Calculated properties

When F₆KNaSn [P312, No. 149] is calculated with DFT-HSE06, the minimum optical phonon frequency ω_min at the Γ point (imaginary modes negative) is 72.85 cm⁻¹.